DFT-r2SCAN gives a crystalline Zr electrode on amorphous ZrO₂, interfacial oxygen 2 nm⁻² (remark: a learned potential made the glass) an electrode work function (WF) after interface cleavage of 3.737 eV and an unrelaxed W_sep of 4.390 J/m2.
DFT-r2SCAN predicts that crystalline Mo3Pb on amorphous Al2O3 with 2 O/nm² between them (remark: a learned potential made the glass) has an electrode work function (WF) after interface cleavage of 4.423 eV and an unrelaxed W_sep of 1.506 J/m2.
DFT-r2SCAN gives a Sn electrode on amorphous HfO₂ (remark: a learned potential made the glass) an electrode work function (WF) after interface cleavage of 4.23 eV and an unrelaxed W_sep of 0.501 J/m2.
DFT-r2SCAN predicts that a Fe₃Mo electrode on amorphous ZrO₂ (remark: a learned potential made the glass) has an electrode work function (WF) after interface cleavage of 4.162 eV and an unrelaxed W_sep of 2.628 J/m2.